TiMo2 (P6_3/mmc, No. 194); PET-OMat-S (machine-learned potential); unit cell volume 202.7 Å³; number of atoms in the cell 12; volume per atom 16.90 Å³